In4AgSr5 (P4/mmm, #123) / r2SCAN meta-GGA / imaginary part of the interband dielectric function at 3 eV: 6.2 / imaginary part of the interband dielectric function at 5 eV: 4.0
NdCu2Si2 (I4/mmm) / r2SCAN meta-GGA (remark: metallic, and in good metals electrons carry most of the heat) / Pugh ratio (K/G): 1.50 / vl: 5.84 km/s / S-wave velocity VS: 3.47 km/s / average sound velocity: 3.84 km/s / characteristic Debye temperature Θ: 450 K / κ_min: 1.1 W m-1 K-1
wurtzite ZnS, S(i) center, under the most favorable growth conditions for the defect / r2SCAN with HSE06 band edges / formation energy in the +2 charge state with the Fermi level at the valence band maximum: 1.60 eV / formation energy in the +1 charge state with the Fermi level at the valence band maximum: 1.60 eV / formation energy in the 0 charge state with the Fermi level at the valence band maximum: 2.24 eV / formation energy in the -1 charge state with the Fermi level at the valence band maximum: 5.75 eV / formation energy in the -2 charge state with the Fermi level at the valence band maximum: 8.49 eV
Al2Au2Ba (C2/c, #15) / r2SCAN meta-GGA / Ba 5p PDOS per atom integrated over occupied states: 6.0 / band center ε_5p − EF of occupied Ba states: -14.03 eV / Au 5d PDOS per atom integrated over occupied states: 9.6 / band center ε_5d − EF of occupied Au states: -5.27 eV / Al 3p PDOS per atom integrated over occupied states: 2.6 / band center ε_3p − EF of occupied Al states: -3.03 eV
beta-Ga2O3 (C2/m, #12), In(Ga) center, Wyckoff position 4i (0.34, 0, 0.19), at the chemical potential limit that most favours the defect / r2SCAN with HSE06 band edges / formation energy in the 0 charge state with the Fermi level at the valence band maximum: 0.41 eV
VHf3N4 (P-6m2, #187) / r2SCAN meta-GGA / D(E) averaged from about 0.2 eV below to about 0.2 eV above EF: 0.497 states/eV per atom
HFeOSe (Pm), -3% biaxial strain in the (010) plane / DFT (PBEsol) / average volume per atom: 12.1 Å3/atom
CaCuZnSn2 (I-4m2) / r2SCAN meta-GGA / imaginary part of the interband dielectric function at 3 eV: 18 / imaginary part of the interband dielectric function at 5 eV: 6.4
ZrSnO4 (I-4m2) / HSE06 hybrid DFT / calculated energy band gap: 4.95 eV
MgBi4S7 (Cm, #8) / r2SCAN+rVV10 / minimum Mg–S interatomic distance: 2.51 angstrom / minimum Bi–S interatomic distance: 2.63 angstrom
Zn11Y (I41/amd, #141) / r2SCAN meta-GGA / G: 53.6 GPa / Young modulus: 136 GPa / Poisson's ratio (μ): 0.27 / ρ_calc: 7.36 g/cm3 / bulk modulus −V(∂P/∂V): 96.7 GPa / universal anisotropy: 0.12
PbNa3F7 (Cm, #8) / r2SCAN shifted to the HSE06 gap / refractive index n along [100] at λ = 589 nm: 1.46 / b-axis refractive index at 589 nm: 1.48 / refractive index n for 589 nm light polarised normal to (001): 1.48
CsThReN4 (P21/m) / r2SCAN meta-GGA / E_f: -0.92 eV per atom
Al2BaGe2O8 (C2/c, #15), F(O) center, at (0.05, 0.12, 0.99), Wyckoff 8f / r2SCAN with HSE06 band edges / transition level ε(-1/+1) measured from the VBM: 4.02 eV / transition level ε(-1/+1) measured down from the CBM: 1.90 eV
Ti2CrTe6 (C2/m, #12) / r2SCAN+rVV10 / exfoliation energy normalised by in-plane area: 21.4 meV Å⁻² / exfoliation energy: 88 meV per atom / single-layer electronic density of states at the Fermi energy: 0.18 per eV per atom / single-layer work function Φ: 5.17 eV / monolayer total magnetic moment: 2.7 μB per formula unit
Cu2CdSnTe4(001)/LaP(100) interface / r2SCAN+rVV10 with HSE06 band edges / valence-band edge of the film above that of the substrate: -0.16 eV / conduction-band edge of the film above that of the substrate: 0.28 eV
ordered Ba0.5Ca0.5PbSn (R-3m, #166) / r2SCAN meta-GGA / bulk modulus B: 36 GPa
ReSrKH9 (Pnma, #62) / r2SCAN meta-GGA / Sr quadrupolar coupling magnitude: 26.7 MHz / highest nuclear quadrupole resonance frequency of strontium: 4.42 MHz / electric field gradient (EFG) Vzz at rhenium nuclei: 4.90 ×10²¹ V/m² / (Vxx − Vyy)/Vzz at the Re site: 0.83 / Re quadrupolar coupling magnitude: 230 MHz / highest nuclear quadrupole resonance frequency of rhenium: 62.5 MHz
PdLaGe2Si (I4mm, #107), biaxially strained by -2% in the (100) plane / HSE06 hybrid DFT / lowest optical-branch frequency at the BZ center (negative for an imaginary mode): 98.02 1/cm
6H-ZnSe (11-20) surface, top layer ZnSe, then ZnSe / r2SCAN meta-GGA / specific surface energy: 0.41 J/m^2; vs expt.: ZnSe (F-43m): surface energy = 0.6 J/m² ((110) face, fracture energy, fracture experiments)
Ga2GeO5 (Cmcm), interstitial Ge / HSE06 hybrid DFT (remark: further charges may be stable) / transition level ε(+1/+2) measured from the VBM: 4.48 eV / transition level ε(+1/+2) measured down from the CBM: 0.07 eV / transition level ε(0/+1) measured from the VBM: 4.53 eV / transition level ε(0/+1) measured down from the CBM: 0.02 eV
amorphous Al61Sr39 oxide / r2SCAN with HSE06's shift (remark: a learned potential made the glass) / calculated Tauc band gap: 5.241 eV / n (λ = 633 nm): 1.684
ZnTiB2O6 (P21/c, #14), Al(Ti) center, under the most favorable growth conditions for the defect / r2SCAN with HSE06 band edges (remark: further charges may be stable) / formation energy in the -1 charge state with the Fermi level at the valence band maximum: 2.51 eV
Ba0.5Sr0.5Zr0.75Hf0.25O3/Ba0.5Ca0.5Zr0.75Ge0.25O3 on Ba0.5Sr0.5Zr0.75Hf0.25O3(001) / a dielectric-dependent hybrid + SOC (remark: this method failed a lab check: barrier for electrons) / conduction-band edge of the second layer above that of the first layer: 0.106 eV
AmTl2P4O12 (I-4, #82) / r2SCAN meta-GGA / net spin moment: 0.37 μB/atom
Ca3Pd4Si4 (Immm), (011) surface / r2SCAN meta-GGA / vacuum work function: 2.84 eV
Ni3Ti5 (Im-3m, #229) / PET-OMat-S (machine-learned potential) / bulk modulus B: 135 GPa
Zr5GeSb2 (I4/mcm, #140) / r2SCAN meta-GGA / volume-specific absorption cross-section σ_abs/V of a small sphere in H₂O (400–700 nm): 16 μm²/μm³ / volume-specific absorption cross-section σ_abs/V of a small sphere in H₂O (700–1350 nm): 6.3 μm²/μm³
ZrTa2Mg (P4mm, #99) / WC / E_f: 0.18 eV per atom
sapphire (Al2O3), C(O)-C(Al) pair / r2SCAN meta-GGA (remark: C_Al–C_O(+5) may not be converged; the host may rearrange around C_Al–C_O(+5); C_O(+4) may not be converged; a level of C_Al–C_O may be missing) / binding energy of the complex (energy cost of separating the pair) for C(Al)^{•} + C(O)^{••••} → (C(Al)-C(O))^{•••••}: 2.73 eV
CuTi5Sb3 (P63/mcm, #193) / r2SCAN meta-GGA / rms vibrational amplitude of titanium along a single axis at T = 0 K: 0.043 angstrom / rms vibrational amplitude of copper along a single axis at T = 0 K: 0.046 angstrom / rms vibrational amplitude of antimony along a single axis at T = 0 K: 0.034 angstrom
HeSr3Al2O6 (I4/mmm, #139) / an estimate of Ce³⁺'s light (r2SCAN+U ΔSCF and a learned potential's force constants) / estimated ΔE_Stokes(Ce³⁺): 0.35 eV / estimated FWHM of each of the two Ce³⁺ emission bands at 300 K: 245 meV